Within r2SCAN with the coupling to phonons, CuZr2S4 (Fd-3m) is found to have a r2SCAN Sommerfeld coefficient of 9.52 mJ/(mol K²).